formula; symmetry; system; method; mean density of states in a window of roughly ±0.2 eV centred on EF [states/eV per atom]
Ba2NiAg3Si2; P3m1; at the lattice parameters of Ba2NiCu3Si2; SG4; 0.447